Q: What does r2SCAN+rVV10 give for Nb3SbTe3 [P21/m]?
A: The density is 7.20 g/cm³, the energy above competing phases is 78 meV/atom, the cohesive energy is 4.81 eV/atom and the states at Fermi level is 0.39 per eV per atom.

Q: What does r2SCAN+rVV10 give for Bi2La3Te [Immm, orthorhombic]?
A: The states at Fermi level with spin-orbit coupling is 0.37 per eV per atom.

Task: estimate the r2SCAN+rVV10 result for Sm(NH2SO3)3·2H2O [P-1, triclinic].
Answer: elastic constant (C24) -0.3 GPa, elastic constant (C25) 3.0 GPa, elastic constant (C26) -3.9 GPa, elastic constant (C34) -8.6 GPa, elastic constant (C35) 6.3 GPa and elastic constant (C36) -2.8 GPa

Q: What does DFT-LDA give for Al2Co [Fm-3m, cubic] (remark: without LO-TO splitting)?
A: The highest zone-center phonon is 334 cm⁻¹.

Task: estimate the r2SCAN meta-GGA result for Al3Ir2NiHfSc2 [Amm2, orthorhombic].
Answer: permittivity at 633 nm (ε1) 1.5 and permittivity at 633 nm (ε2) 18

Q: What does DFT-LDA give for NbSi2C3 [P63mc, hexagonal]?
A: The volume is 11 Å³ per atom.

Task: estimate the r2SCAN+U result for MnCoYO5 [C2/c, monoclinic].
Answer: magnetic moment 0.1 μB per atom

Q: What does r2SCAN+U give for IrNiSrO6 [P312, trigonal]?
A: The energy above hull is 54 meV/atom, the density is 6.13 g/cm³ and the formation energy with spin-orbit coupling is -1.409 eV/atom.